First-principles data

- distrontium cuprate (Sr$_2$CuO$_3$) (Immm, no. 71), -1% biaxial strain in the (010) plane: PBEsol+DMFT Sommerfeld coefficient γ 2.586 mJ/(mol K²)
- RuFeIr$_6$ (P4/mmm, no. 123): PBEsol+DMFT Sommerfeld coefficient γ 29.536 mJ/(mol K²)